crystal & space group & method & average volume per atom [Å³ per atom] \\
\hline
InRh$_3$ & P6$_3$/mmc & DFT (r2SCAN) & 15.1 \\
PdCa$_3$Si$_3$ & Cmcm & DFT (r2SCAN) & 21.4 \\
Li3MnCr2Se6 & C2/m & DFT (r2SCAN) & 18.7 \\
CuPd$_3$Sc$_4$ & P4/mmm & DFT (r2SCAN) & 17.6 \\
Co$_5$Mn$_4$ & I4/mmm & DFT (PBEsol) & 10.9 \\
Ta$_5$Ti & P2/m & hybrid DFT (HSE06) & 17.9 \\
MoW$_2$N$_5$ & Cmcm & DFT (r2SCAN) & 12.0 \\
PrLaCs$_2$Se$_4$ & P2/m & r²SCAN+rVV10 & 35.2 \\